compound; space group; functional; result
Mg6ZnMnO8; P4/mmm, #123; r2SCAN+U; "energy above the convex hull 26 meV per atom; volumetric mass density 4.25 g/cc"
Fr2U2S5; Cmce, #64; r2SCAN+rVV10; "energy above the convex hull 0.0 meV per atom; volumetric mass density 7.08 g/cc; SOC-corrected formation energy -1.726 eV per atom"